| formula | symmetry | functional | theoretical Eg (nonpolar reference) [eV] |
|---|---|---|---|
| Al3CrO6 | R3 | r²SCAN+U | 3.90 |